| compound | symmetry | functional | remark | formation enthalpy [eV atom⁻¹] |
|---|---|---|---|---|
| K2HfRuO6 | Fm-3m, No. 225 | SCAN | doubtful: it includes the strain energy of another functional's geometry | -2.2 |
| Ba6Cu2AuBi3 | Immm, No. 71 | DFT (PBEsol) | - | -0.6 |
| Dy3Pd2Ga9 | Immm, No. 71 | DFT (r2SCAN) | - | -0.7 |
| Zn2BiSb3 | P41, No. 76 | r2SCAN+rVV10 | - | 0.0 |
| La3Zr | I4/mmm, No. 139 | DFT (r2SCAN) | - | 0.2 |
| Ca3Zn2Sn | Cmmm, No. 65 | DFT (r2SCAN) | - | -0.4 |
| V3Ga2Al | Cmmm, No. 65 | DFT (r2SCAN) | - | -0.3 |
| Ba2MnUTe6 | I4/m, No. 87 | r2SCAN+rVV10 | - | -1.2 |